First-principles data

PBEsol run on tetragonal Sr2CaSbBr2Cl (space group P4/mmm) finished: volume of the conventional unit cell (7 atoms) = 238.8 Å³
LDA run on trigonal GaAl5N5Sb (space group P3m1) finished: volume of the conventional unit cell (Z = 1) = 151.1 Å³
SevenNet-l3i5 (machine-learned potential) run on trigonal Ba3SrNb2O9 (space group P-3m1) finished: volume of the conventional unit cell = 246.1 Å³, number of formula units Z = 1
r2SCAN run on cubic MgTiAuLi (space group F-43m) finished: volume of the conventional unit cell = 259.0 Å³, number of formula units Z = 4, volume per atom = 16.19 Å³
Stillinger-Weber (force field) run on trigonal CdHgZn2S4 (space group P3m1) finished: volume of the conventional unit cell = 177.9 Å³, number of formula units Z = 1
r2SCAN run on orthorhombic MgAlCrO4 (space group Imma) finished: volume of the conventional unit cell (28 atoms) = 276.9 Å³
r2SCAN run on cubic MgTaZn2 (space group Fm-3m) finished: volume of the conventional unit cell = 257.7 Å³, number of atoms in the cell = 16
r2SCAN run on hexagonal Dy2TlN (space group P63/mmc) finished: volume of the conventional unit cell = 168.4 Å³, number of atoms in the cell = 8
r2SCAN run on tetragonal TlSb2O4Br (space group P4/mmm) finished: volume of the conventional unit cell (Z = 1) = 131.0 Å³
r2SCAN+D3(BJ) run on hexagonal InTe (space group P63/mmc) finished: volume of the conventional unit cell = 288.6 Å³, number of atoms in the cell = 8
PBE+U run on orthorhombic Sr2CrFeO5 (space group Fmm2) finished: volume of the conventional unit cell = 1022 Å³, number of formula units Z = 8, volume per atom = 14.19 Å³
HSE06+D3 run on Bi2S3 (space group R-3m) finished: volume of the conventional unit cell (hexagonal axes, Z = 3) = 371.4 Å³
PBEsol run on CaLaNi4Ge4 (space group P4/mmm) finished: volume of the conventional unit cell (10 atoms) = 165.1 Å³, volume per atom = 16.51 Å³
r2SCAN run on hexagonal Sc3O (space group P63/mcm) finished: volume of the conventional unit cell = 146.6 Å³, number of atoms in the cell = 8
PBEsol run on Mo5Ge3 (space group I4/mcm) finished: volume of the conventional unit cell = 473.3 Å³, number of atoms in the cell = 32
r2SCAN run on tetragonal YRuIrB2 (space group I-4m2) finished: volume of the conventional unit cell (10 atoms) = 143.8 Å³